Simulation summary

Q: What does DFT-r2SCAN give for Y5Ru4Si14 in P21/c?
A: The energy above the convex hull is 0.0 meV per atom, the atomisation energy per atom is 5.55 eV/atom, the N(EF) is 0.33 per eV per atom, the bare linear specific-heat coefficient γb is 17.9 mJ/(mol K²) and the ρ is 5.14 g/cm^3.

Task: estimate the r²SCAN+U+rVV10 result for K2LiCu2Cl6 in C2/m, No. 12.
Answer: energy above the convex hull 73 meV per atom, N(EF) 0.37 per eV per atom, bare linear specific-heat coefficient γb 9.6 mJ/(mol K²) and ρ 2.66 g/cm^3

Task: estimate the DFT-r2SCAN result for MgPt5Te in P4/mmm, No. 123.
Answer: energy above the convex hull 33 meV per atom, atomisation energy per atom 5.07 eV/atom, N(EF) 0.18 per eV per atom, bare linear specific-heat coefficient γb 2.94 mJ/(mol K²), ρ 15.68 g/cm^3 and formation energy with SOC -0.395 eV/atom

Task: estimate the DFT-r2SCAN result for Y4GaN3 in P6_3/mmc, No. 194.
Answer: energy above the convex hull 83 meV per atom, atomisation energy per atom 5.79 eV/atom, N(EF) 0.22 per eV per atom, bare linear specific-heat coefficient γb 4.24 mJ/(mol K²) and ρ 5.64 g/cm^3

Q: What does DFT-r2SCAN give for Y5Zn2 in C2/c, No. 15?
A: The energy above the convex hull is 57 meV per atom, the atomisation energy per atom is 3.54 eV/atom, the N(EF) is 0.65 per eV per atom, the bare linear specific-heat coefficient γb is 10.71 mJ/(mol K²) and the ρ is 4.88 g/cm^3.

Task: estimate the DFT-r2SCAN result for SrCu8P4 in I4/m.
Answer: energy above the convex hull 3 meV per atom, atomisation energy per atom 3.90 eV/atom, N(EF) 0.28 per eV per atom, bare linear specific-heat coefficient γb 8.6 mJ/(mol K²) and ρ 6.19 g/cm^3

Task: estimate the DFT-r2SCAN result for Mg3Pd4Ga2 in P-3m1, No. 164.
Answer: energy above the convex hull 35 meV per atom, atomisation energy per atom 3.66 eV/atom, N(EF) 0.36 per eV per atom, bare linear specific-heat coefficient γb 7.56 mJ/(mol K²) and ρ 7.64 g/cm^3

Q: What does DFT-r2SCAN give for Ag5As in Cm?
A: The energy above the convex hull is 73 meV per atom, the atomisation energy per atom is 2.80 eV/atom, the N(EF) is 0.25 per eV per atom, the bare linear specific-heat coefficient γb is 3.60 mJ/(mol K²) and the ρ is 9.65 g/cm^3.

Task: estimate the DFT-r2SCAN result for Zr2CoAs in Amm2.
Answer: energy above the convex hull 39 meV per atom, atomisation energy per atom 5.55 eV/atom, N(EF) 0.45 per eV per atom, bare linear specific-heat coefficient γb 4.24 mJ/(mol K²) and ρ 7.37 g/cm^3

Task: estimate the DFT-r2SCAN result for LaNiPdSn2 in P4/nmm.
Answer: energy above the convex hull 0.0 meV per atom, atomisation energy per atom 4.57 eV/atom, N(EF) 0.56 per eV per atom, bare linear specific-heat coefficient γb 6.55 mJ/(mol K²), ρ 8.43 g/cm^3 and formation energy with SOC -0.733 eV/atom

Q: What does DFT-r2SCAN give for TaW4Si10 in I4/mmm, No. 139?
A: The energy above the convex hull is 16 meV per atom, the atomisation energy per atom is 6.09 eV/atom, the N(EF) is 0.14 per eV per atom, the bare linear specific-heat coefficient γb is 5.0 mJ/(mol K²), the ρ is 9.74 g/cm^3 and the formation energy with SOC is -0.307 eV/atom.

Q: What does DFT-r2SCAN give for LaCrSi3 in P6_3/mmc, No. 194?
A: The energy above the convex hull is 53 meV per atom, the atomisation energy per atom is 4.76 eV/atom, the N(EF) is 0.32 per eV per atom, the bare linear specific-heat coefficient γb is 3.80 mJ/(mol K²) and the ρ is 5.11 g/cm^3.

Q: What does DFT-r2SCAN give for CaMgNi2In4 in Amm2, No. 38?
A: The energy above the convex hull is 51 meV per atom, the atomisation energy per atom is 3.15 eV/atom, the N(EF) is 0.39 per eV per atom, the bare linear specific-heat coefficient γb is 7.44 mJ/(mol K²) and the ρ is 6.60 g/cm^3.

Q: What does DFT-r2SCAN give for Ag2MgGaS4 in I-4?
A: The energy above the convex hull is 89 meV per atom, the atomisation energy per atom is 3.44 eV/atom, the N(EF) is 0.75 per eV per atom, the bare linear specific-heat coefficient γb is 14.24 mJ/(mol K²) and the ρ is 4.09 g/cm^3.

Q: What does DFT-r2SCAN give for La6Co3Ga in P2_1/m, No. 11?
A: The energy above the convex hull is 149 meV per atom, the atomisation energy per atom is 4.11 eV/atom, the N(EF) is 0.79 per eV per atom, the bare linear specific-heat coefficient γb is 18.5 mJ/(mol K²) and the ρ is 6.50 g/cm^3.

Q: What does DFT-r2SCAN give for CaNiRuAs2 in I-4m2, No. 119?
A: The energy above the convex hull is 70 meV per atom, the atomisation energy per atom is 4.41 eV/atom, the N(EF) is 0.58 per eV per atom, the bare linear specific-heat coefficient γb is 6.80 mJ/(mol K²) and the ρ is 6.49 g/cm^3.

In the lab, Ti2O (hexagonal, P-3m1) shows a density of 5 g/cm³ (X-ray density).
Q: What does DFT-r2SCAN give for Ti2O in Pnnm, No. 58?
A: The energy above the convex hull is 0.0 meV per atom, the atomisation energy per atom is 6.06 eV/atom, the N(EF) is 0.36 per eV per atom, the bare linear specific-heat coefficient γb is 2.58 mJ/(mol K²) and the ρ is 5.12 g/cm^3.

Task: estimate the DFT-r2SCAN result for Y12Pd6Bi in Im-3.
Answer: energy above the convex hull 24 meV per atom, atomisation energy per atom 4.71 eV/atom, N(EF) 0.53 per eV per atom, bare linear specific-heat coefficient γb 23.8 mJ/(mol K²), ρ 6.32 g/cm^3 and formation energy with SOC -0.682 eV/atom

Task: estimate the DFT-r2SCAN result for Y3Ru4Al12 in P6_3/mmc, No. 194.
Answer: energy above the convex hull 0.0 meV per atom, atomisation energy per atom 4.96 eV/atom, N(EF) 0.39 per eV per atom, bare linear specific-heat coefficient γb 17.5 mJ/(mol K²) and ρ 5.21 g/cm^3

Q: What does DFT-r2SCAN give for LaFeCuC in P4/nmm?
A: The energy above the convex hull is 161 meV per atom, the atomisation energy per atom is 5.06 eV/atom, the N(EF) is 0.27 per eV per atom, the bare linear specific-heat coefficient γb is 2.52 mJ/(mol K²) and the ρ is 7.38 g/cm^3.

Task: estimate the DFT-r2SCAN result for Ti2NbMo2 in R-3m.
Answer: energy above the convex hull 0.0 meV per atom, atomisation energy per atom 5.52 eV/atom, N(EF) 1.07 per eV per atom, bare linear specific-heat coefficient γb 12.55 mJ/(mol K²) and ρ 7.69 g/cm^3

Q: What does DFT-r2SCAN give for Rh5Pt in Amm2?
A: The energy above the convex hull is 67 meV per atom, the atomisation energy per atom is 5.43 eV/atom, the N(EF) is 1.70 per eV per atom, the bare linear specific-heat coefficient γb is 24.00 mJ/(mol K²), the ρ is 13.99 g/cm^3 and the formation energy with SOC is 0.046 eV/atom.

Q: What does DFT-r2SCAN give for CaYMg30O32 in P4/mmm?
A: The energy above the convex hull is 73 meV per atom, the atomisation energy per atom is 5.24 eV/atom, the N(EF) is 0.03 per eV per atom, the bare linear specific-heat coefficient γb is 3.8 mJ/(mol K²) and the ρ is 3.63 g/cm^3.

Task: estimate the DFT-r2SCAN result for Ti5Co6Pd in Cmmm, No. 65.
Answer: energy above the convex hull 54 meV per atom, atomisation energy per atom 4.99 eV/atom, N(EF) 0.52 per eV per atom, bare linear specific-heat coefficient γb 14.6 mJ/(mol K²) and ρ 7.38 g/cm^3